Calculated properties

- Rb4CeDy3S8 (R-3m): r²SCAN+rVV10 energy above hull (E$_{hull}$) 6 meV/atom, ρ$_{calc}$ 4.62 g/cm^3, net magnetic moment excluding Dy 4f moments 1 μB per formula unit
- Tl2NiCl5 (P4/mmm): r²SCAN+U+rVV10 energy above hull (E$_{hull}$) 153 meV/atom, ρ$_{calc}$ 4.99 g/cm^3, heat of formation with spin-orbit effects included -0.863 eV per atom
- GaSb-I: r²SCAN+rVV10 energy above hull (E$_{hull}$) 0.0 meV/atom, energy of cohesion 3.12 eV per atom, ρ$_{calc}$ 5.59 g/cm^3, heat of formation with spin-orbit effects included -0.205 eV per atom; vs measured: cohesive energy = 580 kJ/mol (zinc blende), density = 5.619 g/cm³ (single crystal, 293 K), formation enthalpy = -41.86 kJ/mol (298 K)
- tetragonal Rb$_4$Ca$_3$F$_{10}$ (I4/mmm): DFT (r2SCAN) energy above hull (E$_{hull}$) 3 meV/atom, energy of cohesion 4.68 eV per atom, ρ$_{calc}$ 3.46 g/cm^3
- monoclinic C$_4$H$_6$N$_{11}$NaO$_2$ (C2/c): r²SCAN+rVV10 energy above hull (E$_{hull}$) 284 meV/atom, energy of cohesion 4.51 eV per atom, ρ$_{calc}$ 1.79 g/cm^3
- triclinic C$_{16}$H$_9$CrMnO$_7$ (P$\bar{1}$): r²SCAN+rVV10 energy above hull (E$_{hull}$) 384 meV/atom, energy of cohesion 5.39 eV per atom, ρ$_{calc}$ 1.85 g/cm^3
- C12H16N2O4S (C2): r²SCAN+rVV10 energy above hull (E$_{hull}$) 148 meV/atom, energy of cohesion 4.74 eV per atom, ρ$_{calc}$ 1.48 g/cm^3
- RbKCuBr4 (P21/m): r²SCAN+rVV10 energy above hull (E$_{hull}$) 28 meV/atom, energy of cohesion 2.99 eV per atom, ρ$_{calc}$ 3.80 g/cm^3